First-principles data

Calculations on Ga3RhZr3Ge2 [P-62m, hexagonal] with r²SCAN yield a colour CIELAB (L*) of 76, a colour CIELAB (a*) of 4, a colour CIELAB (b*) of -1 and a colour CIELAB (C*) of 4. With r²SCAN, we obtain for Ir2WNb [P4/mmm, tetragonal] a shear modulus of 153 GPa, a Young's modulus of 396 GPa, a Poisson ratio of 0.29, a density of 17.9 g/cm³, a hydrostatic bulk modulus of 316 GPa and a universal anisotropy index of 0.93. With r2SCAN+rVV10, we obtain for C8H12BrN3O3S [P21] an energy above hull of 202 meV/atom, a cohesive energy of 4.52 eV/atom and a density of 1.90 g/cm³. Calculations on a neutral As antisite on the N site (AsN) (site 2 of 3) in Ga2NAs [Pm, monoclinic] (24-atom cell) with HISS yield a density of states within about 0.4 eV of the Fermi level of 0.032 states/eV per atom. Calculations on substitutional Si on the La site neighboring substitutional Sr on the La site (SiLa–SrLa) in A-type lanthanum(III) oxide with HSE yield a metastable transition level above valence band (-1/-2) of 3.71 eV and a metastable transition level below conduction band (-1/-2) of 1.60 eV. Calculations on palladium diantimonide [Pnnm, orthorhombic] with r²SCAN yield a states at Fermi level with spin-orbit coupling of 0.40 per eV per atom. Calculations on Cu3Au-type InMg3 with DFT-LDA yield a volume of 21.3 Å³/atom. With r2SCAN with HSE06 band edges, we obtain for a S antisite on the In site (SIn) in AIS [Pna2_1, orthorhombic] (remark: further charges may be stable) a zero phonon line (hole capture at charge -1) of 0.97 eV.